Calculated properties

At the DFT (PBEsol) level, SrAg₆F₈ (R3̄) (remark: doubtful) shows a ⟨ε∞⟩ of 4.170 and a n∞ (orientational average) of 2.042. At the DFT (r2SCAN) level, CaRh3Ge6 (Cmcm) shows a L* value of 75, an a* (CIELAB colour) of 2, a colour coordinate b* of 0.00 and a CIELAB chroma C* of 2.